DFT results

MS-B86bl predicts that cubic CaMg (Pm-3m) has an E_form of -0.1 eV atom⁻¹.

rev-vdW-DF2 gives orthorhombic Ir2MgSn2 (Pmmn) (remark: doubtful: it includes the strain energy of another functional's geometry) an E_form of -0.1 eV atom⁻¹.

r2SCAN+U gives orthorhombic EuSn (Cmcm) an average spin moment per Eu atom including induced moments of 7.15 μB.

r²SCAN predicts that cubic Al2CCoTi3 (Fd-3m) has an intensity reflection coefficient at 450 nm of 46 %, an intensity reflection coefficient at 550 nm of 50 %, an intensity reflection coefficient at 633 nm of 51 % and an intensity reflection coefficient at 650 nm of 53 %.

rMGGAC predicts that orthorhombic CdHgMgSe3 (Imm2) has a hole eff. mass (directional harmonic avg.) of 0.401 m_0.

r²SCAN gives monoclinic CuIrRh3 (Cm) a volume of 13 Å³/atom.

HSE predicts that Sn on Ga's site next to a vacancy of Ga in beta-Ga2O3 (C2/m) (remark: Sn_Ga–v_Ga can rearrange into a lower defect) has a magnetic moment (q = 0) of 2 μB and a magnetic moment (q = -2) of 0 μB.

r2SCAN+rVV10 predicts that C2/m Ga2O3(100) on F-43m InP(110), fit 2 has a W_sep of 0.576 J/m², a d_min (film–substrate) of 2.23 Å and an interface dipole of 0.0313 eV.

r2SCAN with HSE06 band edges gives lanthanum at the strontium position in monoclinic O8SnSrV2 (C2/c) (remark: further charges may be stable) a FWHM at 300 K of the luminescence from hole capture by a centre of charge 0 of 0.70 eV.

r²SCAN predicts that cubic Mn (Im-3m) has an elastic constant C11 of 114 GPa, an elastic constant C12 of 62.1 GPa and an elastic constant C44 of 88.9 GPa.

r2SCAN shifted to the HSE06 gap + SOC gives monoclinic BiGaIn2S6 (C2/c) a calculated energy difference ΔE (absorption onset minus band gap) of 0.14 eV, a direct-transition absorption onset at α = 10 × 10⁴ cm⁻¹ of 2.32 eV, a 589 nm absorption coefficient due to k-conserving transitions of 1.6 per μm and an ideal solar conversion efficiency of a 0.5 micron thick PV cell without phonon-assisted absorption of 19.6 %.

r²SCAN predicts that LiCaAlN2 (P21/c) has a per-axis rms displacement of Li atoms from equilibrium at 298 K of 0.098 Å, a per-axis rms displacement of Ca atoms from equilibrium at 298 K of 0.073 Å, a per-axis rms displacement of Al atoms from equilibrium at 298 K of 0.061 Å and a per-axis rms displacement of N atoms from equilibrium at 298 K of 0.068 Å.